LDA gives HfGe3O8 in Cmmm an average volume per atom of 10.0 Å3/atom.
rVV10 gives ordered Zr0.5Ti0.5SeTe in P3m1, trigonal (+1% [11-20] uniaxial strain) an average volume per atom of 27.3 Å3/atom.
TM gives FeSi-type PdAl an average volume per atom of 14.3 Å3/atom.
MACE-MPA-0 (machine-learned potential) predicts that CoNiSi2 in P2_1, monoclinic has an average volume per atom of 10.9 Å3/atom.